DFT results

Calculations on pyrite copper disulfide with vdW-DF-cx yield a D(E) averaged from about 0.4 eV below to about 0.4 eV above EF of 0.488 states/eV per atom.
Calculations on Sr₃BiBO₃ [P6₃/mmc] with PBE yield a net magnetic moment μ of 0.00 μB/atom.
Calculations on B2PSb [R3m] (-1.5% uniaxial strain along [0001]) with PBE+D3 yield a direction-averaged hole mass mh (harmonic mean) of 0.256 m_e, a strain energy of 3.289 meV/atom and a stress along the uniaxial loading direction (positive for tension) of -4.732 GPa.
With r2SCAN, we obtain for Ti₂Li [P6₃/mmc] (remark: doubtful: it relaxed to a cell whose proportions differ from the given one's by over 8%) a D(E) averaged from about 0.2 eV below to about 0.2 eV above EF of 0.680 states/eV per atom, a spin polarisation in the vicinity of the Fermi level of -11.45 % and a maximum site-projected spin moment of 1.075 μ_B.